{"formula": "orthorhombic ZnCoMg", "sg": "#74", "xc": "r²SCAN", "Co quadrupolar coupling magnitude [MHz]": 22.0, "highest zero-field quadrupole resonance frequency of the Co nuclei [MHz]": 4.44, "main component Vzz of the EFG tensor at Zn [×10²¹ V/m²]": -9.43, "Zn quadrupolar asymmetry parameter ηQ": 0.44, "Zn quadrupolar coupling magnitude [MHz]": 27.8, "highest zero-field quadrupole resonance frequency of the Zn nuclei [MHz]": 8.06}
{"formula": "BaRuPoO6", "sg": "P312", "xc": "r²SCAN", "Ru quadrupolar coupling magnitude [MHz]": 4.61, "highest zero-field quadrupole resonance frequency of the Ru nuclei [MHz]": 1.38, "main component Vzz of the EFG tensor at Po [×10²¹ V/m²]": 13.8, "Po quadrupolar asymmetry parameter ηQ": 0.00, "main component Vzz of the EFG tensor at O [×10²¹ V/m²]": -7.78, "O quadrupolar asymmetry parameter ηQ": 0.85}
{"formula": "trigonal MoCdTlF6", "sg": "#163", "xc": "r²SCAN+U", "Mo quadrupolar coupling magnitude [MHz]": 1.02, "highest zero-field quadrupole resonance frequency of the Mo nuclei [MHz]": 0.307, "main component Vzz of the EFG tensor at F [×10²¹ V/m²]": -6.48, "F quadrupolar asymmetry parameter ηQ": 0.94}
{"formula": "hexagonal PbZnCa", "sg": "#186", "xc": "r²SCAN", "Zn quadrupolar coupling magnitude [MHz]": 6.99, "highest zero-field quadrupole resonance frequency of the Zn nuclei [MHz]": 2.10, "main component Vzz of the EFG tensor at Pb [×10²¹ V/m²]": 8.47, "Pb quadrupolar asymmetry parameter ηQ": 0.00}
{"formula": "monoclinic Ga2Pd8Mn", "sg": "#12", "xc": "r²SCAN", "Ga quadrupolar coupling magnitude [MHz]": 14.5, "highest zero-field quadrupole resonance frequency of the Ga nuclei [MHz]": 7.89}
{"formula": "monoclinic ThBaK2S4", "sg": "#10", "xc": "r²SCAN+rVV10", "Th quadrupolar coupling magnitude [MHz]": 1730, "highest zero-field quadrupole resonance frequency of the Th nuclei [MHz]": 469}
{"formula": "tetragonal Pt4PdCa2Sb3", "sg": "#115", "xc": "r²SCAN", "Pd quadrupolar coupling magnitude [MHz]": 10.4, "highest zero-field quadrupole resonance frequency of the Pd nuclei [MHz]": 3.13}
{"formula": "tetragonal ZrTlCs2OF5", "sg": "#107", "xc": "r²SCAN", "O quadrupolar coupling magnitude [MHz]": 1.60, "highest zero-field quadrupole resonance frequency of the O nuclei [MHz]": 0.481}